Simulation summary

Y3Ga3Ge2 [Cmcm] by r²SCAN -> E_above_hull 70 meV atom⁻¹, atomization energy per atom 4.33 eV per atom, total density of states (TDOS) at EF 0.40 per eV per atom, γ_band 7.52 mJ/(mol K²), crystal density 5.99 g/cm^3
SrAgIn3 [I4mm] by r²SCAN -> E_above_hull 0.0 meV atom⁻¹, atomization energy per atom 2.79 eV per atom, total density of states (TDOS) at EF 0.38 per eV per atom, γ_band 4.45 mJ/(mol K²), crystal density 6.71 g/cm^3
ZrPdAu2 [Pmmn] by r²SCAN -> E_above_hull 0.0 meV atom⁻¹, atomization energy per atom 4.82 eV per atom, total density of states (TDOS) at EF 0.43 per eV per atom, γ_band 4.08 mJ/(mol K²), crystal density 14.04 g/cm^3, formation enthalpy with spin-orbit coupling -0.686 eV per atom
TiTa2Ir3 [Cmmm] by r²SCAN -> E_above_hull 26 meV atom⁻¹, atomization energy per atom 7.73 eV per atom, total density of states (TDOS) at EF 0.64 per eV per atom, γ_band 9.06 mJ/(mol K²), crystal density 17.57 g/cm^3, formation enthalpy with spin-orbit coupling -0.736 eV per atom
Mg2Ag3Zn2 [C2/m] by r²SCAN -> E_above_hull 40 meV atom⁻¹, atomization energy per atom 2.25 eV per atom, total density of states (TDOS) at EF 0.25 per eV per atom, γ_band 4.13 mJ/(mol K²), crystal density 7.11 g/cm^3
Ce3AlCrS7 [P63] by r²SCAN -> E_above_hull 0.0 meV atom⁻¹, atomization energy per atom 5.26 eV per atom, total density of states (TDOS) at EF 0.10 per eV per atom, γ_band 2.9 mJ/(mol K²), crystal density 4.45 g/cm^3
ZrRh6Ga5 [Cmmm] by r²SCAN -> E_above_hull 7 meV atom⁻¹, atomization energy per atom 5.17 eV per atom, total density of states (TDOS) at EF 0.27 per eV per atom, γ_band 7.7 mJ/(mol K²), crystal density 10.3 g/cm^3
Ta3C2As [P63/mmc] by r²SCAN -> E_above_hull 71 meV atom⁻¹, atomization energy per atom 7.60 eV per atom, total density of states (TDOS) at EF 0.44 per eV per atom, γ_band 6.24 mJ/(mol K²), crystal density 13.63 g/cm^3, formation enthalpy with spin-orbit coupling -0.600 eV per atom
Sr2NiPt4Sb3 [P-4m2] by r²SCAN -> E_above_hull 37 meV atom⁻¹, atomization energy per atom 4.61 eV per atom, total density of states (TDOS) at EF 0.53 per eV per atom, γ_band 12.4 mJ/(mol K²), crystal density 10.42 g/cm^3, formation enthalpy with spin-orbit coupling -0.715 eV per atom
Sr2CuMnO3S [P4/nmm] by r²SCAN -> E_above_hull 39 meV atom⁻¹, atomization energy per atom 5.00 eV per atom, total density of states (TDOS) at EF 0.14 per eV per atom, γ_band 2.56 mJ/(mol K²), crystal density 5.29 g/cm^3
TaNb3V [C2/m] by r²SCAN -> E_above_hull 66 meV atom⁻¹, atomization energy per atom 6.36 eV per atom, total density of states (TDOS) at EF 1.07 per eV per atom, γ_band 12.55 mJ/(mol K²), crystal density 9.76 g/cm^3, formation enthalpy with spin-orbit coupling 0.022 eV per atom
ZrTa2Ir2Ga2 [R-3m] by r²SCAN -> E_above_hull 79 meV atom⁻¹, atomization energy per atom 6.57 eV per atom, total density of states (TDOS) at EF 0.20 per eV per atom, γ_band 3.29 mJ/(mol K²), crystal density 12.75 g/cm^3, formation enthalpy with spin-orbit coupling -0.646 eV per atom
LaRh4Sn6 [I-42m] by r²SCAN -> E_above_hull 0.0 meV atom⁻¹, atomization energy per atom 4.75 eV per atom, total density of states (TDOS) at EF 0.34 per eV per atom, γ_band 8.7 mJ/(mol K²), crystal density 8.83 g/cm^3, formation enthalpy with spin-orbit coupling -0.630 eV per atom
La5ZnSi3 [P-62m] by r²SCAN -> E_above_hull 102 meV atom⁻¹, atomization energy per atom 4.47 eV per atom, total density of states (TDOS) at EF 0.71 per eV per atom, γ_band 15.12 mJ/(mol K²), crystal density 5.65 g/cm^3
BaMgAu [P-62m] by r²SCAN -> E_above_hull 21 meV atom⁻¹, atomization energy per atom 2.95 eV per atom, total density of states (TDOS) at EF 0.78 per eV per atom, γ_band 5.55 mJ/(mol K²), crystal density 6.71 g/cm^3, formation enthalpy with spin-orbit coupling -0.567 eV per atom
AuSb2 [Pnnm] by r²SCAN+rVV10 -> E_above_hull 25 meV atom⁻¹, atomization energy per atom 3.16 eV per atom, total density of states (TDOS) at EF 0.44 per eV per atom, γ_band 3.09 mJ/(mol K²), crystal density 9.33 g/cm^3, formation enthalpy with spin-orbit coupling -0.044 eV per atom; vs measured: AuSb2 (Pa-3): formation enthalpy = -19.46 kJ/mol (298 K); AuSb2 (pyrite type, Pa-3): density = 9.89 g/cm³ (X-ray density)
CaAg2Au4Al [R-3m] by r²SCAN -> E_above_hull 100 meV atom⁻¹, atomization energy per atom 3.49 eV per atom, total density of states (TDOS) at EF 0.22 per eV per atom, γ_band 4.24 mJ/(mol K²), crystal density 12.08 g/cm^3, formation enthalpy with spin-orbit coupling -0.355 eV per atom
Ti4Ta2Au3C3 [C2/c] by r²SCAN -> E_above_hull 51 meV atom⁻¹, atomization energy per atom 6.33 eV per atom, total density of states (TDOS) at EF 0.42 per eV per atom, γ_band 11.9 mJ/(mol K²), crystal density 11.55 g/cm^3, formation enthalpy with spin-orbit coupling -0.697 eV per atom
Mg2AgAu [P4/mmm] by r²SCAN -> E_above_hull 14 meV atom⁻¹, atomization energy per atom 2.85 eV per atom, total density of states (TDOS) at EF 0.27 per eV per atom, γ_band 2.56 mJ/(mol K²), crystal density 8.29 g/cm^3, formation enthalpy with spin-orbit coupling -0.424 eV per atom
Sc6NiGa5 [Cmmm] by r²SCAN -> E_above_hull 62 meV atom⁻¹, atomization energy per atom 4.19 eV per atom, total density of states (TDOS) at EF 0.48 per eV per atom, γ_band 13.6 mJ/(mol K²), crystal density 5.15 g/cm^3
Pd8GeSb2 [C2/m] by r²SCAN -> E_above_hull 31 meV atom⁻¹, atomization energy per atom 4.22 eV per atom, total density of states (TDOS) at EF 0.36 per eV per atom, γ_band 9.3 mJ/(mol K²), crystal density 10.76 g/cm^3, formation enthalpy with spin-orbit coupling -0.417 eV per atom
Mo4Al17 [C2/c] by r²SCAN -> E_above_hull 9 meV atom⁻¹, atomization energy per atom 4.26 eV per atom, total density of states (TDOS) at EF 0.24 per eV per atom, γ_band 11.8 mJ/(mol K²), crystal density 4.38 g/cm^3
ordered ScIrGa1.5Al0.5 [Cm] by r²SCAN -> E_above_hull 78 meV atom⁻¹, atomization energy per atom 5.12 eV per atom, total density of states (TDOS) at EF 0.55 per eV per atom, γ_band 5.20 mJ/(mol K²), crystal density 8.76 g/cm^3, formation enthalpy with spin-orbit coupling -0.819 eV per atom
ScCoPdIn [F-43m] by r²SCAN -> E_above_hull 42 meV atom⁻¹, atomization energy per atom 4.38 eV per atom, total density of states (TDOS) at EF 0.33 per eV per atom, γ_band 3.12 mJ/(mol K²), crystal density 8.16 g/cm^3